Calculated properties

DFT (r2SCAN) predicts that orthorhombic SrPtO₃ (Cmcm) (at a temperature of 600 K) has a frequency below which phonons contribute 50% of κL in 100 nm grains of 122 cm^-1 and a frequency below which phonons contribute 90% of κL in 100 nm grains of 378 cm^-1.
r2SCAN+U gives tetragonal BaYCuFeO₅ (P4mm) (at a temperature of 600 K) a frequency below which phonons contribute 50% of κL in 100 nm grains of 94 cm^-1 and a frequency below which phonons contribute 90% of κL in 100 nm grains of 407 cm^-1.
DFT (r2SCAN) predicts that Na2LiIrO4 (P2/m) (at 600 K) has a frequency below which phonons contribute 50% of κL in 100 nm grains of 107 cm^-1 and a frequency below which phonons contribute 90% of κL in 100 nm grains of 487 cm^-1.
r2SCAN+rVV10 gives monoclinic Ba₃Si₂P₄ (C2/c) (at a temperature of 300 K) a frequency below which phonons contribute 50% of κL in 100 nm grains of 54 cm^-1 and a frequency below which phonons contribute 90% of κL in 100 nm grains of 166 cm^-1.
DFT (r2SCAN) predicts that monoclinic AgCuPtO₄ (C2/m) (at a temperature of 300 K) has a frequency below which phonons contribute 50% of κL in 100 nm grains of 66 cm^-1 and a frequency below which phonons contribute 90% of κL in 100 nm grains of 251 cm^-1.
DFT (r2SCAN) gives Ga2(HPO3)3 (P63/m) (at 300 K) a frequency below which phonons contribute 50% of κL in 100 nm grains of 56 cm^-1 and a frequency below which phonons contribute 90% of κL in 100 nm grains of 175 cm^-1.
DFT (r2SCAN) gives rhombohedral Au₃AsS₃ (R3c) (at a temperature of 600 K) a frequency below which phonons contribute 50% of κL in 100 nm grains of 35 cm^-1 and a frequency below which phonons contribute 90% of κL in 100 nm grains of 121 cm^-1.
DFT (r2SCAN) predicts that orthorhombic Sc₂Se₃ (Immm) (at a temperature of 300 K) has a frequency below which phonons contribute 50% of κL in 100 nm grains of 86 cm^-1 and a frequency below which phonons contribute 90% of κL in 100 nm grains of 176 cm^-1.